Computed values

SrVO3Cl in Pnma by r2SCAN => Frohlich constant for electrons 5.64, Fröhlich coupling constant α for holes 6.09, average LO phonon energy 51 meV
YScSi$_{2}$O$_{7}$ in C2 by r2SCAN => Frohlich constant for electrons 4.11, stabilisation energy of the electron polaron 336 meV, e⁻ polaron eff. mass 5.5 m₀, average LO phonon energy 77 meV
intermetallic Ba$_{2}$MgBi$_{2}$ in Cmc2$_{1}$ by r2SCAN+rVV10 and r2SCAN => Frohlich constant for electrons 0.407, stabilisation energy of the electron polaron 6.4 meV, e⁻ polaron eff. mass 0.14 m₀, Fröhlich coupling constant α for holes 0.680, h⁺ polaron binding energy 11 meV, polaron effective mass m$_{p}$* (holes) 0.34 m₀
β-CdP2 in P43212 by r2SCAN => Frohlich constant for electrons 0.327, stabilisation energy of the electron polaron 8.1 meV, e⁻ polaron eff. mass 0.53 m₀, Fröhlich coupling constant α for holes 0.430, h⁺ polaron binding energy 11 meV, polaron effective mass m$_{p}$* (holes) 0.93 m₀
LiHC$_{2}$O$_{2}$ in P$\bar{1}$ by r2SCAN => Frohlich constant for electrons 4.15, stabilisation energy of the electron polaron 327 meV, Fröhlich coupling constant α for holes 5.22, h⁺ polaron binding energy 401 meV, average LO phonon energy 73 meV
PbC2O4 in P-1 by r2SCAN+rVV10 and r2SCAN => Frohlich constant for electrons 5.91, Fröhlich coupling constant α for holes 5.81, average LO phonon energy 34 meV
Ca4P6N12S in I-43m by r2SCAN => Frohlich constant for electrons 2.10, stabilisation energy of the electron polaron 131 meV, e⁻ polaron eff. mass 0.81 m₀, Fröhlich coupling constant α for holes 4.32, h⁺ polaron binding energy 279 meV, polaron effective mass m$_{p}$* (holes) 7.6 m₀
Y$_{3}$SbO$_{3}$ in C2/m by r2SCAN => Frohlich constant for electrons 2.18, stabilisation energy of the electron polaron 101 meV, Fröhlich coupling constant α for holes 1.48, h⁺ polaron binding energy 69 meV, polaron effective mass m$_{p}$* (holes) 0.59 m₀
Li(H$_{2}$SeO$_{3}$)(HSeO$_{3}$) (lithium trihydrogen selenite) in Pc by r2SCAN => Frohlich constant for electrons 4.82, stabilisation energy of the electron polaron 361 meV, e⁻ polaron eff. mass 10 m₀, Fröhlich coupling constant α for holes 5.00, h⁺ polaron binding energy 372 meV, polaron effective mass m$_{p}$* (holes) 13 m₀
In$_{4}$Sn$_{3}$O$_{12}$ (indium tin oxide) in P$\bar{1}$ by r2SCAN => Frohlich constant for electrons 1.20, stabilisation energy of the electron polaron 69 meV, e⁻ polaron eff. mass 0.25 m₀, average LO phonon energy 56 meV
Rb$_{4}$CdCl$_{6}$ (rubidium cadmium chloride) in R$\bar{3}$c by r2SCAN+rVV10 and r2SCAN => Frohlich constant for electrons 3.59, stabilisation energy of the electron polaron 87 meV, e⁻ polaron eff. mass 1.1 m₀, average LO phonon energy 23 meV
NaS2 in I-42d by r2SCAN => Frohlich constant for electrons 3.96, stabilisation energy of the electron polaron 83 meV, e⁻ polaron eff. mass 3.9 m₀, Fröhlich coupling constant α for holes 6.43, average LO phonon energy 20 meV
Sr$_{2}$SnSeS$_{3}$ in Ama2 by r2SCAN+rVV10 and r2SCAN => Frohlich constant for electrons 1.65, stabilisation energy of the electron polaron 45 meV, e⁻ polaron eff. mass 0.60 m₀, Fröhlich coupling constant α for holes 3.36, h⁺ polaron binding energy 93 meV, polaron effective mass m$_{p}$* (holes) 4.1 m₀
K$_{2}$Zn$_{3}$O$_{4}$ (potassium zinc oxide) in C2/c by r2SCAN => Frohlich constant for electrons 1.78, stabilisation energy of the electron polaron 91 meV, e⁻ polaron eff. mass 0.46 m₀, Fröhlich coupling constant α for holes 4.78, h⁺ polaron binding energy 256 meV, polaron effective mass m$_{p}$* (holes) 9.2 m₀
RbSO4F in P-1, no. 2 by r2SCAN => Frohlich constant for electrons 17.6, average LO phonon energy 24 meV
TeO3 in Pnma by r2SCAN => Frohlich constant for electrons 1.64, stabilisation energy of the electron polaron 117 meV, e⁻ polaron eff. mass 0.87 m₀, average LO phonon energy 70 meV
ZnInGaO4 in R3m by r2SCAN => Frohlich constant for electrons 1.01, stabilisation energy of the electron polaron 71 meV, e⁻ polaron eff. mass 0.27 m₀, Fröhlich coupling constant α for holes 3.72, h⁺ polaron binding energy 269 meV, average LO phonon energy 69 meV
PbTeO$_{3}$ (lead tellurite) in P4$_{1}$ by r2SCAN => Frohlich constant for electrons 2.95, stabilisation energy of the electron polaron 105 meV, e⁻ polaron eff. mass 1.3 m₀, Fröhlich coupling constant α for holes 4.91, h⁺ polaron binding energy 181 meV, average LO phonon energy 34 meV
NASICON-type RbSn$_{2}$(PO$_{4}$)$_{3}$ by r2SCAN => Frohlich constant for electrons 2.41, stabilisation energy of the electron polaron 157 meV, e⁻ polaron eff. mass 0.84 m₀, average LO phonon energy 63 meV
CuBe2GaS4 in I-42m by r2SCAN => Frohlich constant for electrons 0.564, stabilisation energy of the electron polaron 33 meV, Fröhlich coupling constant α for holes 0.749, h⁺ polaron binding energy 44 meV
Ba$_{2}$CaAs$_{2}$ (barium calcium arsenide) in P2$_{1}$/c by r2SCAN+rVV10 and r2SCAN => Frohlich constant for electrons 2.25, stabilisation energy of the electron polaron 43 meV, e⁻ polaron eff. mass 1.6 m₀, Fröhlich coupling constant α for holes 3.89, h⁺ polaron binding energy 76 meV, polaron effective mass m$_{p}$* (holes) 7.8 m₀
ordered Mg$_{0.5}$Hg$_{0.25}$Zn$_{0.25}$S in I$\bar{4}$2m by r2SCAN => Frohlich constant for electrons 0.901, stabilisation energy of the electron polaron 30 meV, e⁻ polaron eff. mass 0.26 m₀, Fröhlich coupling constant α for holes 1.82, h⁺ polaron binding energy 62 meV
CaAl$_{2}$O(BO$_{3}$)$_{2}$ in R$\bar{3}$c by r2SCAN => Frohlich constant for electrons 2.78, stabilisation energy of the electron polaron 187 meV, e⁻ polaron eff. mass 0.97 m₀, Fröhlich coupling constant α for holes 10.6, average LO phonon energy 65 meV
Y2Te4O11 in C2/c by r2SCAN => Frohlich constant for electrons 3.74, stabilisation energy of the electron polaron 207 meV, Fröhlich coupling constant α for holes 4.28, h⁺ polaron binding energy 241 meV, average LO phonon energy 52 meV